First-principles data

Calculations on cubic SrCaInSn (space group F-43m, #216) with DFT (r2SCAN) yield a permittivity at 633 nm (ε1) of -8.3 and a permittivity at 633 nm (ε2) of 9.5. With DFT (r2SCAN), we obtain for trigonal LaAlSi2 (space group P-3m1, #164) a rms displacement along one axis at 298 K (La) of 0.079 Å, a rms displacement along one axis at 298 K (Al) of 0.088 Å and a rms displacement along one axis at 298 K (Si) of 0.086 Å. With r2SCAN+rVV10, we obtain for monoclinic LiBaPmSe3 (space group P21/m, #11) a field gradient Vzz (Li) of 0.035 ×10²¹ V/m², a field gradient's asymmetry (Li) of 0.54, a quadrupole coupling size (Li) of 0.034 MHz, a highest NQR line (Li) of 0.018 MHz, a field gradient Vzz (Ba) of 2.87 ×10²¹ V/m² and a field gradient's asymmetry (Ba) of 0.57. With r2SCAN and r2SCAN+rVV10, we obtain for Ge2SeS (space group P21/m) a static dielectric constant of 18.9. Calculations on hexagonal NiPd5 (space group P-6m2, #187) (double counting: fixed, bands: pbesol, kelvin: 600) with PBEsol+DMFT at 600 K with a fixed double counting, paramagnetic yield a paramagnet's gap by DMFT of 0.0 eV, a mass enhancement by DMFT of 1.51, an electronic heat capacity coefficient γ by DMFT, per formula unit of 44.0 mJ/(mol K²), a paramagnet's largest lasting local moment along one axis by DMFT of 0.64 μB and a largest instantaneous local moment along one axis by DMFT of 1.09 μB. With DFT-PBEsol, we obtain for tetragonal Mg3ZnSe4 (space group I-42m, #121) a lowest optical phonon at the zone centre (negative if imaginary) of 72.09 cm⁻¹, a mean electronic relative permittivity of 5.298, a long-wavelength refractive index (mean over directions) of 2.302 and a birefringence (extraordinary less ordinary index) of 0.001. With HISS, we obtain for a (010) slab of orthorhombic Cr4N (space group Fdd2, #43) (slab thickness = 9.2 Å) a calculated band gap of 0.00 eV. With DFT (r2SCAN), we obtain for tetragonal Sc4Pd3Ga16 (space group P4/mmm, #123) a states at the Fermi level of 0.23 per eV per atom.